Calculated properties

Pd6Ga2Al (space group P42/mnm, #136)
functional: r2SCAN meta-GGA
mean interband ε2 from 800 to 2500 nm: 40